According to r²SCAN, YRhGa4 (Pmma) has an E above hull of 90 meV atom⁻¹, an atomization energy per atom of 4.13 eV/atom, an electronic DOS g(E_F) of 0.32 per eV per atom, a band value of the electronic specific heat coefficient of 4.56 mJ/(mol K²) and a density of 7.36 g/cm^3. At the r²SCAN level, MgRhIn2 (Cmcm) shows an E above hull of 19 meV atom⁻¹, an atomization energy per atom of 3.39 eV/atom, an electronic DOS g(E_F) of 0.35 per eV per atom, a band value of the electronic specific heat coefficient of 3.28 mJ/(mol K²) and a density of 7.39 g/cm^3. According to r²SCAN, Zn2GaAl2 (C2/m) has an E above hull of 105 meV atom⁻¹, an atomization energy per atom of 2.49 eV/atom, an electronic DOS g(E_F) of 0.35 per eV per atom, a band value of the electronic specific heat coefficient of 4.20 mJ/(mol K²) and a density of 5.18 g/cm^3. According to r²SCAN, Ca2AgZn7 (P-4m2) has an E above hull of 37 meV atom⁻¹, an atomization energy per atom of 1.97 eV/atom, an electronic DOS g(E_F) of 0.45 per eV per atom, a band value of the electronic specific heat coefficient of 10.7 mJ/(mol K²) and a density of 5.67 g/cm^3.